Simulation summary

With r2SCAN+rVV10, we obtain for Bi4O4Se3 (#38) a cell volume V of 429.9 Å³ and a number of atoms in the cell of 22.
Calculations on wurtzite GaP (P63mc) with PBE yield a unit-cell volume (4 atoms) of 85.20 Å³.
With HSE06, we obtain for CsMg2I5 (C2) a unit cell volume of 776.9 Å³ and a number of formula units Z of 2.
With r2SCAN+D3(BJ), we obtain for InB3N4 (#44) a cell volume of 182.5 Å³ and a number of formula units Z of 2.
Calculations on V2Co3Ga (Cmmm) with r2SCAN yield a unit cell volume of 143.9 Å³ and a number of atoms in the cell of 12.
Calculations on Ag2CO3 (C2/m) with PBE yield a conventional cell volume (Z = 4) of 336.5 Å³.
With r2SCAN+rVV10, we obtain for YIn3Se6 (#11) a volume of the unit cell of 493.2 Å³, a number of atoms in the cell of 20 and a volume per atom of 24.66 Å³.
With r2SCAN, we obtain for NaLiH2 (P4/mmm) a unit cell volume (4 atoms) of 45.07 Å³ and a volume per atom of 11.27 Å³.